DFT results

Compound, Symmetry, Functional, CIELAB lightness, CIELAB a*, CIELAB b*, CIELAB chroma
La2NiPt4Ga3 intermetallic, #115, r2SCAN, 79, 3, 10, 10
hafnium chromium boride (Hf2CrB6), #191, r2SCAN, 73, 1, -1, 1
Ti5Rh6Zn intermetallic, #71, r2SCAN, 75, 0.00, -4, 4
actinium palladium silicide (AcPdSi3), #107, r2SCAN, 78, -2, 0.00, 2
Ba2Pd4AuIn3 intermetallic, #115, r2SCAN, 79, 7, 8, 11
nickel iron selenide (Ni3FeSe4), #215, r2SCAN, 68, 8, 5, 9
cerium rhodium antimonide (CeRhSb), #62, r2SCAN, 73, 0.00, 2, 2
thallium silver gold telluride (Tl2AgAuTe2), #187, r²SCAN+rVV10, 72, -2, -2, 3